First-principles data

Q: What does DFT (r2SCAN) give for orthorhombic Ta5Fe [No. 65]?
A: The unit cell volume (Z = 2) is 202.8 Å³.

Q: What does DFT (r2SCAN) give for MgMn4S8 [R-3m]?
A: The cell volume V (hexagonal axes, Z = 3) is 751.1 Å³.

Task: estimate the hybrid DFT (HSE06) result for CuSiF6 [P-1].
Answer: conventional cell volume (Z = 1) 92.81 Å³ and volume per atom 11.60 Å³

Q: What does SevenNet-l3i5 (machine-learned potential) give for cubic NbW [No. 221]?
A: The cell volume is 34.15 Å³, the number of formula units Z is 1 and the volume per atom is 17.07 Å³.

Q: What does PBE+D3(BJ) give for monoclinic Al2Ga6Te3Se3S2 [No. 6]?
A: The unit-cell volume is 413.2 Å³ and the number of atoms in the cell is 16.

Task: estimate the PBE+U result for monoclinic Ca2Fe2SiO7 [No. 4].
Answer: unit cell volume 330.5 Å³ and number of formula units Z 2

Q: What does DFT (r2SCAN) give for cubic Ni3SnN [No. 221]?
A: The unit cell volume (Z = 1) is 57.84 Å³.

Task: estimate the PBE+D3 result for tetragonal CsAuBr3 perovskite [No. 139].
Answer: unit-cell volume 682.4 Å³, number of formula units Z 4 and volume per atom 34.12 Å³

Task: estimate the HISS result for tetragonal GdCoPb5 [No. 123].
Answer: unit cell volume (Z = 1) 191.4 Å³

Task: estimate the PBE+D3(BJ) result for tetragonal TlInTe5 [No. 82].
Answer: unit-cell volume 481.6 Å³ and number of atoms in the cell 14

Task: estimate the DFT (r2SCAN) result for cubic GdBi [No. 225].
Answer: unit cell volume 259.8 Å³ and number of formula units Z 4

Q: What does DFT (r2SCAN) give for hexagonal Ti2CdN [No. 194]?
A: The unit cell volume (Z = 2) is 114.0 Å³ and the volume per atom is 14.25 Å³.

Q: What does BEEF-vdW give for Pb3GeS4 [R-3m]?
A: The unit-cell volume (hexagonal axes, 24 atoms) is 622.9 Å³.

Q: What does r2SCAN+rVV10 give for tetragonal GaAs [No. 129] (remark: doubtful: it relaxed to a cell whose proportions differ from the given one's by over 8%)?
A: The unit cell volume is 85.55 Å³ and the number of atoms in the cell is 4.

Task: estimate the PET-MAD-S 1.6 (machine-learned potential) result for FeSi-type RuSi.
Answer: unit cell volume 104.9 Å³ and number of formula units Z 4

Q: What does r2SCAN+rVV10 give for Sr2SbI [R-3m]?
A: The volume of the unit cell (hexagonal axes, 12 atoms) is 471.5 Å³.

Task: estimate the DFT (r2SCAN) result for cubic CaPd3 [No. 221].
Answer: unit cell volume (4 atoms) 68.28 Å³ and volume per atom 17.07 Å³

Q: What does DFT (r2SCAN) give for trigonal Fe7Ni2 [No. 164]?
A: The cell volume (9 atoms) is 104.5 Å³.

Q: What does DFT (r2SCAN) give for tetragonal TaW2Pd [No. 129]?
A: The conventional cell volume is 128.7 Å³ and the number of formula units Z is 2.

Task: estimate the DFT (LDA) result for tetragonal MgH2.
Answer: volume of the unit cell 58.38 Å³, number of formula units Z 2 and volume per atom 9.731 Å³

Q: What does DFT (r2SCAN) give for monoclinic SbS3F5 [No. 5]?
A: The conventional cell volume (18 atoms) is 373.1 Å³.

Q: What does DFT (r2SCAN) give for tetragonal CaAg2Cu4 [No. 139]?
A: The volume of the unit cell (Z = 2) is 224.9 Å³ and the volume per atom is 16.06 Å³.

Task: estimate the DFT (r2SCAN) result for cubic WMo3 [No. 223].
Answer: cell volume 127.6 Å³ and number of formula units Z 2

Q: What does GFN1-xTB (tight binding) give for trigonal ordered Ga0.5In0.5As [No. 156]?
A: The unit cell volume is 201.8 Å³ and the number of atoms in the cell is 8.